Li2Nd3In4 (space group Amm2) by DFT (r2SCAN) => unit cell volume (18 atoms) 474.7 Å³
NiGe2P3 (space group Cm) by DFT (LDA) => unit cell volume (Z = 4) 431.6 Å³
Pd5Ag (space group Cmmm) by PET-OMat-S (machine-learned potential) => unit cell volume (Z = 2) 188.2 Å³
hcp Pd (space group P63/mmc) by MEAM (force field) => conventional cell volume (2 atoms) 29.46 Å³
Pt5InSi (space group P4/mmm) by PET-OMat-S (machine-learned potential) => cell volume 113.9 Å³, number of formula units Z 1
FrInTe2 (space group P63/mmc) by DFT (LDA) => conventional cell volume 287.1 Å³, number of formula units Z 2
GaPSe4 (space group P-42c) by r²SCAN+rVV10 => unit cell volume (12 atoms) 330.8 Å³
Sn2GeS6 (space group R-3) by vdW-DF-C09 => cell volume (hexagonal axes) 570.9 Å³, number of atoms in the cell 27
TaNb3N4 (space group C2/m) by PET-OMat-S (machine-learned potential) => unit cell volume 176.7 Å³, number of atoms in the cell 16
NaTlV2Cl8 (space group R-3) by r²SCAN+U+rVV10 => unit cell volume (hexagonal axes, 36 atoms) 958.3 Å³
TbCu4Al8 (space group I4/mmm) by DFT (r2SCAN) => volume of the unit cell 389.2 Å³, number of atoms in the cell 26
Ni3Cu2 (space group C2/m) by DFT (r2SCAN) => volume of the conventional unit cell (40 atoms) 434.0 Å³